First-principles data

Task: estimate the r2SCAN+SOC result for hole transport in Ag2Ga2GeO6 (C2/m, monoclinic).
Answer: thermopower S with 1e+18 carriers/cm³ at room temperature 651 μV/K, thermopower S with 1e+19 carriers/cm³ at room temperature 453 μV/K, thermopower S with 1e+20 carriers/cm³ at room temperature 257 μV/K and thermopower S with 1e+21 carriers/cm³ at room temperature 81 μV/K

Task: estimate the r2SCAN result for ZrZn4 (Imma, orthorhombic).
Answer: 400–700 nm absorption cross section per volume of a sphere in water in the small-particle limit 16 μm²/μm³ and 700–1350 nm absorption cross section per volume of a sphere in water in the small-particle limit 5.2 μm²/μm³

Task: estimate the r2SCAN+U result for V2SiO4 (Fd-3m, cubic).
Answer: average spin moment per V atom including induced moments 3 Bohr magnetons

Task: estimate the r2SCAN result for K3Gd(BO3)2 (Pnnm, orthorhombic).
Answer: magnetization M 0.58 Bohr magnetons per atom